DFT (LDA) gives Mg2GeSiO6 in R3 a unit cell volume (hexagonal axes) of 275.1 Å³ and a number of formula units Z of 3.
DFT-PBEsol gives GaBP2 in P3m1 a unit cell volume (4 atoms) of 62.24 Å³ and a volume per atom of 15.56 Å³.
DFT-PBE predicts that Co2C in Pnnm has a unit cell volume of 54.63 Å³ and a number of formula units Z of 2.
SCAN+rVV10 predicts that AsS in Fm-3m has a unit cell volume of 148.9 Å³ and a number of atoms in the cell of 8.
rev-vdW-DF2 gives GePBr in P6$_3$mc a unit cell volume of 139.6 Å³, a number of formula units Z of 2 and a volume per atom of 23.26 Å³.
DFT-HSE06 gives SnGeSeTe in P4mm (remark: doubtful: the cell's symmetry or starting geometry may have kept it from a lower structure) a unit cell volume of 112.4 Å³, a number of atoms in the cell of 4 and a volume per atom of 28.10 Å³.
PET-OMat-S (machine-learned potential) gives LaGe in Cmcm a unit cell volume (16 atoms) of 433.3 Å³.
DFT-HSE06 predicts that Sr$_3$N$_2$Te in Pnma has a unit cell volume of 595.9 Å³ and a number of atoms in the cell of 24.
PET-OMat-S (machine-learned potential) gives NbRu2Al in Fm-3m a unit cell volume of 238.0 Å³, a number of atoms in the cell of 16 and a volume per atom of 14.87 Å³.
DFT-PBE predicts that LaCu4Mn3O12 in R-3 has a unit cell volume (hexagonal axes, Z = 3) of 595.8 Å³.
SOGGA gives Ti5Pb3 in P63/mcm a unit cell volume (16 atoms) of 308.6 Å³ and a volume per atom of 19.29 Å³.
PBE+D3 gives Na$_3$VB$_6$O$_{13}$ in P2$_1$2$_1$2$_1$ a unit cell volume (92 atoms) of 983.5 Å³.
DFT-PBEsol gives Al<sub>4</sub>GaInN<sub>3</sub>P<sub>3</sub> in Cm a unit cell volume of 377.7 Å³ and a number of atoms in the cell of 24.
r2SCANh gives La$_3$Ga$_5$SnO$_{14}$ in P321 a unit cell volume of 304.8 Å³, a number of atoms in the cell of 23 and a volume per atom of 13.25 Å³.
DFT-PBE gives Er9V4B in Cmcm a unit cell volume of 1322 Å³ and a number of formula units Z of 4.
DFT (LDA) gives TiSiO$_4$ in Cmmm a unit cell volume (Z = 2) of 106.7 Å³.